Calculated properties

Task: estimate the HSEsol result for In<sub>2</sub>La<sub>2</sub>OSc<sub>2</sub> (No. 139).
Answer: unit cell volume 338.0 Å³ and number of formula units Z 2